We ran r2SCAN on NiCu5Zn2 in P4/mmm and found that its (ρλ)_max (worst transport axis) is 7.97 ×10⁻¹⁶ Ω m².
When Ti4Ta2NbMo2 in P-1 is calculated with r2SCAN, the (ρλ)_max (worst transport axis) is 12.4 ×10⁻¹⁶ Ω m².
We ran r2SCAN on Pd5AuAl3 in P63/mcm and found that its (ρλ)_max (worst transport axis) is 14.6 ×10⁻¹⁶ Ω m².
When Pt2CrAl in P4/mmm is calculated with r2SCAN, the (ρλ)_max (worst transport axis) is 55.7 ×10⁻¹⁶ Ω m².
We ran r2SCAN on Sc4Pt3Au in R-3m and found that its (ρλ)_max (worst transport axis) is 11.7 ×10⁻¹⁶ Ω m².
We ran r2SCAN on Ta2VSi6 in C222 and found that its (ρλ)_max (worst transport axis) is 20.4 ×10⁻¹⁶ Ω m².
When CoPd3 in R-3m is calculated with r2SCAN, the (ρλ)_max (worst transport axis) is 14.1 ×10⁻¹⁶ Ω m² and the current spin polarisation P is 13 %.
We ran r2SCAN on Y2PtSi3 in Fmmm and found that its (ρλ)_max (worst transport axis) is 27.0 ×10⁻¹⁶ Ω m².
When La2Cu2Zn in Cmmm is calculated with r2SCAN, the (ρλ)_max (worst transport axis) is 19.2 ×10⁻¹⁶ Ω m².
We ran r2SCAN on Ca2Pt4Si3As in P-4m2 and found that its (ρλ)_max (worst transport axis) is 62.7 ×10⁻¹⁶ Ω m².
We ran r2SCAN+rVV10 on La3C2Br3 in C2221 and found that its (ρλ)_max (worst transport axis) is 683 ×10⁻¹⁶ Ω m².
When BaCa4Ag2 in P21/m is calculated with r2SCAN, the (ρλ)_max (worst transport axis) is 33.1 ×10⁻¹⁶ Ω m² and the current spin polarisation P is -3 %.
We ran r2SCAN on FeCu3Zn4 in P4/mmm and found that its (ρλ)_max (worst transport axis) is 13.4 ×10⁻¹⁶ Ω m².
We ran r2SCAN on Hf3NiRh2Ga2Al in Amm2 and found that its (ρλ)_max (worst transport axis) is 43.1 ×10⁻¹⁶ Ω m².
When Sc3Au4In in P4/mmm is calculated with r2SCAN, the (ρλ)_max (worst transport axis) is 13.1 ×10⁻¹⁶ Ω m².
When Y2CoPt3Ga4 in P-4m2 is calculated with r2SCAN, the (ρλ)_max (worst transport axis) is 24.8 ×10⁻¹⁶ Ω m².
When FeRhGe2 in Pmc21 is calculated with r2SCAN, the (ρλ)_max (worst transport axis) is 47.4 ×10⁻¹⁶ Ω m².
When La4PNS2 in P2/m is calculated with r2SCAN, the (ρλ)_max (worst transport axis) is 27.6 ×10⁻¹⁶ Ω m².
When La4RuSe2S in P2/m is calculated with r2SCAN+rVV10, the (ρλ)_max (worst transport axis) is 36.6 ×10⁻¹⁶ Ω m².
We ran r2SCAN on TiCrAl in Amm2 and found that its (ρλ)_max (worst transport axis) is 52.7 ×10⁻¹⁶ Ω m².
We ran r2SCAN+rVV10 on ZrInSb in P4/nmm and found that its (ρλ)_max (worst transport axis) is 28.1 ×10⁻¹⁶ Ω m².
We ran r2SCAN on Sr3Rh4Cu2 in C2/m and found that its (ρλ)_max (worst transport axis) is 159 ×10⁻¹⁶ Ω m².
When Sr2MgPt3Ge4 in P-4m2 is calculated with r2SCAN, the (ρλ)_max (worst transport axis) is 22.9 ×10⁻¹⁶ Ω m².
We ran r2SCAN on Pt7Cu2 in P-31m and found that its (ρλ)_max (worst transport axis) is 8.11 ×10⁻¹⁶ Ω m².
We ran r2SCAN on Ti2V2Pd in I4/mmm and found that its (ρλ)_max (worst transport axis) is 23.5 ×10⁻¹⁶ Ω m².
When Pd3Zn10 in Cm is calculated with r2SCAN, the (ρλ)_max (worst transport axis) is 16.3 ×10⁻¹⁶ Ω m².
When Ti2ZnAl in P4/mmm is calculated with r2SCAN, the (ρλ)_max (worst transport axis) is 20.6 ×10⁻¹⁶ Ω m² and the current spin polarisation P is -1 %.
We ran r2SCAN+rVV10 on MnSnS3 in Pnma and found that its (ρλ)_max (worst transport axis) is 106 ×10⁻¹⁶ Ω m² and its current spin polarisation P is 84 %.
When Ca2MgPtO6 in C2/m is calculated with r2SCAN, the (ρλ)_max (worst transport axis) is 42.0 ×10⁻¹⁶ Ω m² and the current spin polarisation P is -98 %.
When Sc3Pt in Pnma is calculated with r2SCAN, the (ρλ)_max (worst transport axis) is 32.1 ×10⁻¹⁶ Ω m².
We ran r2SCAN on Zr2AgC in Cmcm and found that its (ρλ)_max (worst transport axis) is 25.5 ×10⁻¹⁶ Ω m².
When Fe2Ni5Si in Pbam is calculated with r2SCAN, the (ρλ)_max (worst transport axis) is 14.5 ×10⁻¹⁶ Ω m² and the current spin polarisation P is 78 %.